First-principles data

formula  space group  functional  result
triclinic C$_4$H$_5$BrN$_2$O  P-1  HSE06+D3  conventional cell volume (Z = 2) 293.4 Å³
In2AlN3  P-3m1  DFT (PBEsol)  conventional cell volume 66.84 Å³; number of formula units Z 1; volume per atom 11.14 Å³
hexagonal IrSi$_3$ (iridium silicide)  P6$_3$mc  r²SCANh  conventional cell volume 123.0 Å³; number of formula units Z 2
trigonal Ge$_3$SeTe$_2$  P3m1  PBE0  conventional cell volume 156.7 Å³; number of formula units Z 1; volume per atom 26.12 Å³
orthorhombic intermetallic Y$_{11}$Ir$_4$Zn$_9$  Cmmm  r2SCAN meta-GGA  conventional cell volume 1038 Å³; number of formula units Z 2
monoclinic PbGe$_3$Se$_4$  Pm  rVV10  conventional cell volume 218.8 Å³; number of atoms in the cell 8
Ga3AlO6  R3  r²SCAN+D4  conventional cell volume (hexagonal axes, 30 atoms) 278.2 Å³
VLuO$_3$ perovskite  -  r²SCAN+U  conventional cell volume (20 atoms) 219.0 Å³
rhombohedral ordered Cs$_{0.5}$Rb$_{1.5}$SeHI  R-3m  r²SCAN+rVV10  conventional cell volume (hexagonal axes) 1136 Å³; number of atoms in the cell 30; volume per atom 37.86 Å³
orthorhombic intermetallic Ta$_2$NbW$_5$  Amm2  SOGGA  conventional cell volume (Z = 4) 518.1 Å³
hexagonal close-packed Pd  -  DFT (PBE)  conventional cell volume 30.79 Å³; number of atoms in the cell 2
triclinic GaHg$_2$CuTe$_3$S  P1  GAM  conventional cell volume 254.3 Å³; number of formula units Z 1
monoclinic MoSeTe  Cm  rev-vdW-DF2  conventional cell volume 551.2 Å³; number of atoms in the cell 24
modified-fluorite RuO$_2$  -  HSE06 hybrid DFT  conventional cell volume (Z = 4) 110.8 Å³
Ge3Si3C2  Pmm2  DFT (PBEsol)  conventional cell volume (16 atoms) 249.9 Å³
rhombohedral intermetallic Pd$_4$Ag  R-3m  r2SCAN meta-GGA  conventional cell volume (hexagonal axes) 230.4 Å³; number of formula units Z 3
LaTaNi2Ge2  P-3m1  MS0  conventional cell volume (6 atoms) 103.5 Å³
monoclinic Al$_2$GaBN$_4$  Pc  r2SCAN meta-GGA  conventional cell volume (16 atoms) 159.4 Å³; volume per atom 9.960 Å³
Ti3MoSi4  Pmmm  DFT (PBEsol)  conventional cell volume 113.0 Å³; number of formula units Z 1
orthorhombic NaV$_3$O$_7$ (sodium vanadium oxide)  Pnma  HSE06 hybrid DFT  conventional cell volume 584.8 Å³; number of atoms in the cell 44
monoclinic GdCu$_2$O$_4$ (gadolinium copper oxide)  C2/c  r²SCAN+U  conventional cell volume (28 atoms) 312.2 Å³
W2Ag  Fmmm  DFT (PBEsol)  conventional cell volume (12 atoms) 192.4 Å³; volume per atom 16.04 Å³
monoclinic RuB$_3$ (ruthenium boride)  P2$_1$/m  r2SCAN meta-GGA  conventional cell volume 67.12 Å³; number of formula units Z 2
monoclinic In$_4$Sn$_4$BiSb$_3$ (indium tin bismuth antimonide)  Cm  DFT (PBEsol)  conventional cell volume (24 atoms) 688.1 Å³